Simulation summary

orthorhombic Mg3Hf2In3 (112) (No. 47); learned potential, on a structure that it relaxed and DFT didn't; adsorption energy of CO by a learned potential, on a structure that it relaxed and DFT didn't -1.47 eV